First-principles data

tetragonal Pd₅Ni₂Sb in I4/mmm by DFT-LDA → magnetic moment per atom 0.17 μ_B/atom
orthorhombic TiIr₂ in Immm by r2SCAN meta-GGA → magnetic moment per atom 0.00 μ_B/atom
Pb2MnO3 in Immm by rMS-RPBEl (remark: not the ground state) → magnetic moment per atom 0.58 μ_B/atom
tetragonal Ba₂PdRuO₆ in I4/m by r2SCAN meta-GGA → magnetic moment per atom 0.00 μ_B/atom